{"compound": "interface between Pt(111) and Nb2O5(110)", "method": "r2SCAN+rVV10", "film–substrate separation [Å]": 2.10}